Calculated properties

We ran PET-OMat-S (machine-learned potential) on W4IrRhAl6 in P-3m1, No. 164 and found that its unit cell volume is 175.9 Å³, its number of formula units Z is 1 and its volume per atom is 14.66 Å³.
When IrZn in P-6m2, No. 187 is calculated with DFT-r2SCAN, the unit cell volume is 27.66 Å³, the number of formula units Z is 1 and the volume per atom is 13.83 Å³.
We ran DFT-PBEsol on NbTaTi2O8 in C2/m, No. 12 and found that its unit cell volume is 265.5 Å³ and its number of formula units Z is 2.
When Y3HfSb4 in P2/c, No. 13 is calculated with r2SCAN+rVV10, the unit cell volume (16 atoms) is 446.2 Å³.
We ran DFT-r2SCAN on Cu4Au2O7 in C2 and found that its unit cell volume (Z = 4) is 641.2 Å³.
We ran DFT-PBEsol on Ni3S2 in R32, No. 155 and found that its unit cell volume (hexagonal axes) is 192.6 Å³ and its number of atoms in the cell is 15.
When rhombohedral BiFeO3 in R3c, No. 161 is calculated with MACE-MPA-0 (machine-learned potential), the unit cell volume (hexagonal axes) is 394.0 Å³ and the number of atoms in the cell is 30.
When PtGe2 in Pnnm, No. 58 is calculated with r2SCAN-L, the unit cell volume is 108.7 Å³ and the number of formula units Z is 2.
When BaPb3Al2Bi2O12 in I4mm, No. 107 is calculated with DFT-PBE, the unit cell volume is 569.7 Å³ and the number of atoms in the cell is 40.
We ran DFT-r2SCAN on SrRhAl in P-6m2, No. 187 and found that its unit cell volume is 72.81 Å³ and its number of formula units Z is 1.
We ran r2SCAN+D3(BJ)+SOC on IrB2 in Pmmn, No. 59 and found that its unit cell volume (Z = 2) is 56.50 Å³.
When Ni2Al in Cmc21 is calculated with DFT-HSE06, the unit cell volume is 139.9 Å³ and the number of formula units Z is 4.
When Pt2AgAu in P2/m is calculated with SOGGA, the unit cell volume is 62.15 Å³ and the number of atoms in the cell is 4.
When Co4AlGe in Pmc21, No. 26 is calculated with DFT-r2SCAN, the unit cell volume (Z = 2) is 137.9 Å³ and the volume per atom is 11.49 Å³.
When Sn3SiO8 in P2/m, No. 10 is calculated with DFT-PBEsol, the unit cell volume is 132.4 Å³ and the number of formula units Z is 1.
We ran HISS on TiVN in P4/nmm, No. 129 and found that its unit cell volume is 64.18 Å³ and its number of atoms in the cell is 6.
We ran DFT-r2SCAN on Sc3VCo4 in R-3m, No. 166 (remark: doubtful) and found that its unit cell volume (hexagonal axes, 24 atoms) is 351.4 Å³ and its volume per atom is 14.64 Å³.
We ran r2SCAN+D3(BJ) on KPbBr3 in Cmcm and found that its unit cell volume is 678.5 Å³, its number of formula units Z is 4 and its volume per atom is 33.92 Å³.
We ran optB86b-vdW on CrFeCoGe in F-43m (remark: doubtful) and found that its unit cell volume is 187.2 Å³, its number of atoms in the cell is 16 and its volume per atom is 11.70 Å³.
When KTP-type RbSnO(AsO4) is calculated with DFT-HSE06, the unit cell volume is 1024 Å³ and the number of atoms in the cell is 64.
When Tm6Ni3Zn2 in I4/mmm, No. 139 is calculated with DFT-r2SCAN, the unit cell volume (22 atoms) is 446.2 Å³ and the volume per atom is 20.28 Å³.
We ran DFT-HSE06 on Mn2Cr(BO3)3 in C2/c and found that its unit cell volume (60 atoms) is 532.2 Å³.
When AcAg2BSe3S in P1 is calculated with DFT-HSE06 (remark: doubtful), the unit cell volume is 178.6 Å³ and the number of atoms in the cell is 8.
We ran DFT-r2SCAN on BaNi4Si4 in I4/m and found that its unit cell volume (18 atoms) is 273.4 Å³.
We ran DFT-PBE on IrAsSe in P213, No. 198 and found that its unit cell volume (Z = 4) is 217.2 Å³.
We ran r2SCAN+D3(BJ) on BeCu2GeTe2Se2 in C2, No. 5 and found that its unit cell volume (Z = 2) is 359.5 Å³.
When CdGeAs2 in P-4m2, No. 115 is calculated with DFT-r2SCAN, the unit cell volume (4 atoms) is 101.8 Å³.
We ran DFT-r2SCAN on Rb3NaAu4 in I-4m2, No. 119 and found that its unit cell volume is 544.0 Å³ and its number of atoms in the cell is 16.
We ran DFT-PBEsol on AgCu2PSe4 in I-42m, No. 121 and found that its unit cell volume is 339.3 Å³ and its number of formula units Z is 2.
We ran DFT (LDA) on GaBP2 in P-6m2, No. 187 and found that its unit cell volume is 77.57 Å³ and its number of formula units Z is 1.
When NiTeO3 in Pnma, No. 62 is calculated with DFT-HSE06, the unit cell volume (20 atoms) is 233.2 Å³.
When K2FeO4 in Pnma, No. 62 is calculated with r2SCAN+U, the unit cell volume is 454.4 Å³ and the number of formula units Z is 4.